Nb<sub>2</sub>PdAu (No. 123); r2SCAN (remark: metallic, and in good metals electrons carry most of the heat); bulk-to-shear modulus ratio 2.48; longitudinal speed of sound 5.02 km s⁻¹; S-wave velocity V<sub>S</sub> 2.57 km s⁻¹; mean sound speed 2.88 km s⁻¹; T<sub>Debye</sub> 336 K; κ<sub>min</sub> 0.87 W/(m K)
Mg<sub>30</sub>MnTiO<sub>32</sub> (No. 123); r²SCAN+U; bulk-to-shear modulus ratio 1.39; longitudinal speed of sound 9.37 km s⁻¹; S-wave velocity V<sub>S</sub> 5.68 km s⁻¹; mean sound speed 6.27 km s⁻¹; T<sub>Debye</sub> 884 K; κ<sub>min</sub> 2.6 W/(m K)
Ba<sub>2</sub>AgAuSb<sub>2</sub> (No. 187); r²SCAN+rVV10 (remark: metallic, and in good metals electrons carry most of the heat); bulk-to-shear modulus ratio 1.62; longitudinal speed of sound 3.50 km s⁻¹; S-wave velocity V<sub>S</sub> 2.04 km s⁻¹; mean sound speed 2.26 km s⁻¹; T<sub>Debye</sub> 214 K; κ<sub>min</sub> 0.43 W/(m K)
Lu<sub>5</sub>Pd<sub>2</sub>Sb (No. 140); r2SCAN (remark: metallic, and in good metals electrons carry most of the heat); bulk-to-shear modulus ratio 2.62; longitudinal speed of sound 3.34 km s⁻¹; S-wave velocity V<sub>S</sub> 1.68 km s⁻¹; mean sound speed 1.89 km s⁻¹; T<sub>Debye</sub> 195 K; κ<sub>min</sub> 0.45 W/(m K)
PdCrSbO<sub>6</sub> (No. 102); r²SCAN+U; bulk-to-shear modulus ratio 2.48; longitudinal speed of sound 7.29 km s⁻¹; S-wave velocity V<sub>S</sub> 3.73 km s⁻¹; mean sound speed 4.18 km s⁻¹; T<sub>Debye</sub> 564 K; κ<sub>min</sub> 1.7 W/(m K)
La2VPt3Ge4 (P-4m2); r2SCAN (remark: metallic, and in good metals electrons carry most of the heat); bulk-to-shear modulus ratio 2.36; longitudinal speed of sound 4.41 km s⁻¹; S-wave velocity V<sub>S</sub> 2.30 km s⁻¹; mean sound speed 2.57 km s⁻¹; T<sub>Debye</sub> 284 K; κ<sub>min</sub> 0.69 W/(m K)
Ba<sub>2</sub>Sr<sub>3</sub>Mg<sub>3</sub> (No. 71); r2SCAN (remark: metallic, and in good metals electrons carry most of the heat); bulk-to-shear modulus ratio 1.41; longitudinal speed of sound 3.11 km s⁻¹; S-wave velocity V<sub>S</sub> 1.87 km s⁻¹; mean sound speed 2.07 km s⁻¹; T<sub>Debye</sub> 176 K; κ<sub>min</sub> 0.31 W/(m K)
MnGe<sub>6</sub>Se<sub>8</sub> (No. 148); r²SCAN+rVV10; bulk-to-shear modulus ratio 1.80; longitudinal speed of sound 3.07 km s⁻¹; S-wave velocity V<sub>S</sub> 1.73 km s⁻¹; mean sound speed 1.93 km s⁻¹; T<sub>Debye</sub> 197 K; κ<sub>min</sub> 0.43 W/(m K)
Zr<sub>3</sub>NbRh<sub>2</sub> (No. 123); r2SCAN (remark: metallic, and in good metals electrons carry most of the heat); bulk-to-shear modulus ratio 4.58; longitudinal speed of sound 4.85 km s⁻¹; S-wave velocity V<sub>S</sub> 1.99 km s⁻¹; mean sound speed 2.26 km s⁻¹; T<sub>Debye</sub> 254 K; κ<sub>min</sub> 0.70 W/(m K)
Au<sub>2</sub>Zn<sub>2</sub>Sb (No. 139); r2SCAN (remark: metallic, and in good metals electrons carry most of the heat); bulk-to-shear modulus ratio 6.29; longitudinal speed of sound 3.25 km s⁻¹; S-wave velocity V<sub>S</sub> 1.18 km s⁻¹; mean sound speed 1.34 km s⁻¹; T<sub>Debye</sub> 150 K; κ<sub>min</sub> 0.44 W/(m K)
Sc2Pd4ZnSn (R-3m); r2SCAN (remark: metallic, and in good metals electrons carry most of the heat); bulk-to-shear modulus ratio 3.48; longitudinal speed of sound 4.64 km s⁻¹; S-wave velocity V<sub>S</sub> 2.12 km s⁻¹; mean sound speed 2.39 km s⁻¹; T<sub>Debye</sub> 278 K; κ<sub>min</sub> 0.76 W/(m K)
Zr<sub>2</sub>Ti<sub>2</sub>GaC<sub>3</sub> (No. 194); r2SCAN (remark: metallic, and in good metals electrons carry most of the heat); bulk-to-shear modulus ratio 1.29; longitudinal speed of sound 7.71 km s⁻¹; S-wave velocity V<sub>S</sub> 4.76 km s⁻¹; mean sound speed 5.26 km s⁻¹; T<sub>Debye</sub> 656 K; κ<sub>min</sub> 1.7 W/(m K)
Ta2CrFe3 (R-3m); r2SCAN (remark: metallic, and in good metals electrons carry most of the heat); bulk-to-shear modulus ratio 1.95; longitudinal speed of sound 5.28 km s⁻¹; S-wave velocity V<sub>S</sub> 2.91 km s⁻¹; mean sound speed 3.25 km s⁻¹; T<sub>Debye</sub> 407 K; κ<sub>min</sub> 1.1 W/(m K)
Ba<sub>2</sub>PdSn<sub>3</sub> (No. 69); r2SCAN (remark: metallic, and in good metals electrons carry most of the heat); bulk-to-shear modulus ratio 1.90; longitudinal speed of sound 3.44 km s⁻¹; S-wave velocity V<sub>S</sub> 1.91 km s⁻¹; mean sound speed 2.13 km s⁻¹; T<sub>Debye</sub> 197 K; κ<sub>min</sub> 0.39 W/(m K)
C<sub>34</sub>H<sub>26</sub>Co<sub>2</sub>N<sub>8</sub>O<sub>10</sub> (No. 2); r²SCAN+rVV10; bulk-to-shear modulus ratio 2.70; longitudinal speed of sound 4.61 km s⁻¹; S-wave velocity V<sub>S</sub> 2.29 km s⁻¹; mean sound speed 2.57 km s⁻¹; T<sub>Debye</sub> 351 K; κ<sub>min</sub> 1.1 W/(m K)
Y<sub>3</sub>Pt<sub>4</sub>In<sub>2</sub> (No. 12); r2SCAN (remark: metallic, and in good metals electrons carry most of the heat); bulk-to-shear modulus ratio 3.21; longitudinal speed of sound 3.74 km s⁻¹; S-wave velocity V<sub>S</sub> 1.76 km s⁻¹; mean sound speed 1.98 km s⁻¹; T<sub>Debye</sub> 211 K; κ<sub>min</sub> 0.52 W/(m K)
NiIrCu<sub>2</sub> (No. 12); r2SCAN (remark: metallic, and in good metals electrons carry most of the heat); bulk-to-shear modulus ratio 2.71; longitudinal speed of sound 5.09 km s⁻¹; S-wave velocity V<sub>S</sub> 2.53 km s⁻¹; mean sound speed 2.84 km s⁻¹; T<sub>Debye</sub> 369 K; κ<sub>min</sub> 1.1 W/(m K)
B4Fe3O12Sm (R32); r²SCAN+U; bulk-to-shear modulus ratio 3.15; longitudinal speed of sound 7.52 km s⁻¹; S-wave velocity V<sub>S</sub> 3.55 km s⁻¹; mean sound speed 4.00 km s⁻¹; T<sub>Debye</sub> 550 K; κ<sub>min</sub> 1.7 W/(m K)
La<sub>2</sub>AgF<sub>8</sub> (No. 12); r2SCAN; bulk-to-shear modulus ratio 1.81; longitudinal speed of sound 3.57 km s⁻¹; S-wave velocity V<sub>S</sub> 2.01 km s⁻¹; mean sound speed 2.24 km s⁻¹; T<sub>Debye</sub> 262 K; κ<sub>min</sub> 0.65 W/(m K)
ZrPdSn (No. 216); r2SCAN; bulk-to-shear modulus ratio 2.09; longitudinal speed of sound 5.09 km s⁻¹; S-wave velocity V<sub>S</sub> 2.75 km s⁻¹; mean sound speed 3.07 km s⁻¹; T<sub>Debye</sub> 329 K; κ<sub>min</sub> 0.76 W/(m K)
Tb2Fe3Si5 (P4/mnc); r2SCAN (remark: metallic, and in good metals electrons carry most of the heat); bulk-to-shear modulus ratio 1.31; longitudinal speed of sound 6.32 km s⁻¹; S-wave velocity V<sub>S</sub> 3.89 km s⁻¹; mean sound speed 4.29 km s⁻¹; T<sub>Debye</sub> 522 K; κ<sub>min</sub> 1.3 W/(m K)
Gd<sub>2</sub>Zn<sub>6</sub>Ge<sub>3</sub> (No. 189); r2SCAN (remark: metallic, and in good metals electrons carry most of the heat); bulk-to-shear modulus ratio 1.53; longitudinal speed of sound 4.60 km s⁻¹; S-wave velocity V<sub>S</sub> 2.72 km s⁻¹; mean sound speed 3.01 km s⁻¹; T<sub>Debye</sub> 342 K; κ<sub>min</sub> 0.81 W/(m K)
Ruddlesden-Popper Sr<sub>2</sub>HfO<sub>4</sub> (No. 139); r2SCAN; bulk-to-shear modulus ratio 1.72; longitudinal speed of sound 6.03 km s⁻¹; S-wave velocity V<sub>S</sub> 3.45 km s⁻¹; mean sound speed 3.83 km s⁻¹; T<sub>Debye</sub> 460 K; κ<sub>min</sub> 1.2 W/(m K)
FeMoSbO<sub>6</sub> (No. 102); r²SCAN+U; bulk-to-shear modulus ratio 2.14; longitudinal speed of sound 7.39 km s⁻¹; S-wave velocity V<sub>S</sub> 3.96 km s⁻¹; mean sound speed 4.43 km s⁻¹; T<sub>Debye</sub> 587 K; κ<sub>min</sub> 1.7 W/(m K)